Simulation summary

According to GGA-PBE, Na2MgSn (#194) has a conventional cell volume (8 atoms) of 225.2 Å³.

According to PBE+D3(BJ), SnSSe (#160) has a volume of the conventional unit cell (hexagonal axes) of 205.8 Å³ and a number of formula units Z of 3.

According to HISS, TaNbWMo (#216) has a cell volume V of 264.6 Å³ and a number of formula units Z of 4.

According to HSE, SrGaI5 (#82) has a unit cell volume of 640.2 Å³, a number of atoms in the cell of 14 and a volume per atom of 45.73 Å³.

According to r²SCAN, BaBr2Cl4 (#12) has a unit cell volume of 481.6 Å³, a number of formula units Z of 2 and a volume per atom of 34.40 Å³.

According to GGA-PBE, BaAl2Si2 (#164) has a unit cell volume of 121.8 Å³, a number of formula units Z of 1 and a volume per atom of 24.36 Å³.

At the r2SCAN+SOC level, Ti2PtAl3 (Cmmm) shows a volume of the unit cell of 183.9 Å³ and a number of atoms in the cell of 12.

At the MACE-MPA-0 (machine-learned potential) level, TiV4AlC2 (#187) shows a unit-cell volume (Z = 1) of 99.23 Å³ and a volume per atom of 12.40 Å³.

At the HSE12s+SOC level, Lu6N3S2O (#12) shows a unit cell volume of 366.1 Å³, a number of atoms in the cell of 24 and a volume per atom of 15.26 Å³.

At the r²SCAN level, ScAlN2 (#141) shows a unit cell volume of 160.0 Å³ and a number of formula units Z of 4.

At the r²SCAN level, Hf2GeSiO8 (#65) shows a cell volume (24 atoms) of 251.4 Å³ and a volume per atom of 10.48 Å³.

According to HSE, Cu2CdSiTeS3 (#8) has a volume of the conventional unit cell (Z = 2) of 343.0 Å³.

According to MACE-MPA-0 (machine-learned potential), SrCa3Ge4 (#8) has a cell volume of 416.8 Å³ and a number of formula units Z of 2.

According to GFN1-xTB (tight binding), A15 Nb has a conventional cell volume of 160.6 Å³ and a number of atoms in the cell of 8.

At the r2SCAN+rVV10 level, CuAl5 (#189) shows a volume of the unit cell of 90.41 Å³ and a number of atoms in the cell of 6.

At the r2SCAN+rVV10 level, SiAs2 (#162) shows a volume of the unit cell of 534.0 Å³ and a number of atoms in the cell of 24.

At the GGA-PBEsol level, BaAg2SiSe2S2 (#42) shows a cell volume of 757.1 Å³, a number of atoms in the cell of 32 and a volume per atom of 23.66 Å³.

At the r²SCAN level, LiPtRhF6 (#163) shows a conventional cell volume of 216.9 Å³ and a number of formula units Z of 2.

At the r²SCAN level, La2Co2SnSi (P4mm) shows a unit cell volume of 134.8 Å³, a number of formula units Z of 1 and a volume per atom of 22.46 Å³.

At the DFT-LDA level, TiN shows a unit cell volume (8 atoms) of 72.71 Å³.

At the SevenNet-0+D3(BJ) (machine-learned potential) level, Ba3ZrTi2O9 (#164) shows a unit-cell volume (15 atoms) of 203.7 Å³.

According to r2SCAN+D4, Sb3TeSe2 (#164) has a conventional cell volume (Z = 2) of 356.5 Å³.

According to GGA-PBEsol, Ba7ScBi2O2 (#139) has a unit cell volume of 857.0 Å³ and a number of atoms in the cell of 24.

According to DFT-LDA, MnFeSb (#189) has a conventional cell volume of 132.3 Å³ and a number of formula units Z of 3.

According to r²SCAN, SrAl4S7 (#15) has a unit-cell volume of 1171 Å³ and a number of atoms in the cell of 48.

At the GGA-PBEsol level, Nb2RhAu2 (#71) shows a cell volume V (10 atoms) of 162.3 Å³ and a volume per atom of 16.23 Å³.

According to PW91, monoclinic NiP2 has a unit cell volume of 179.8 Å³ and a number of formula units Z of 4.

According to PET-MAD-S 1.6 (machine-learned potential), Zn3N2 (#167) has a unit cell volume (hexagonal axes, 30 atoms) of 338.6 Å³ and a volume per atom of 11.29 Å³.

According to r²SCAN, NdCu4Au (#216) has a unit cell volume of 368.4 Å³ and a number of atoms in the cell of 24.

According to r²SCAN, BaInI3 (Pnma) has a unit-cell volume (20 atoms) of 900.0 Å³.

At the r2SCAN+D3(BJ) level, CuSiO3 (#51) (remark: not the ground state) shows a cell volume V (10 atoms) of 112.4 Å³ and a volume per atom of 11.24 Å³.

At the PET-OMat-S (machine-learned potential) level, Cd4SnTe5 (#44) shows a unit cell volume (20 atoms) of 767.6 Å³.